η-Ti₃NiAl₂O / r²SCAN / Fermi-surface rms of the electron group velocity 0.17 ×10⁶ m/s / Allen–Dynes logarithmically averaged phonon energy 28 meV / root-mean-square phonon energy ħω_2 weighted by electron–phonon coupling 32 meV / λ⟨ω²⟩ 410 meV² / λ-weighted median phonon energy 25 meV / highest phonon energy ħω_max 60 meV
C15 CaPt2 (Fd-3m) / r²SCAN / Fermi-surface rms of the electron group velocity 0.49 ×10⁶ m/s / Allen–Dynes logarithmically averaged phonon energy 11 meV / root-mean-square phonon energy ħω_2 weighted by electron–phonon coupling 13 meV / λ⟨ω²⟩ 79 meV² / λ-weighted median phonon energy 9.9 meV / highest phonon energy ħω_max 28 meV
DyNiGe (dysprosium nickel germanide) (Pnma) / r²SCAN / Fermi-surface rms of the electron group velocity 0.39 ×10⁶ m/s / Allen–Dynes logarithmically averaged phonon energy 14 meV / root-mean-square phonon energy ħω_2 weighted by electron–phonon coupling 16 meV / λ⟨ω²⟩ 110 meV² / λ-weighted median phonon energy 13 meV / highest phonon energy ħω_max 29 meV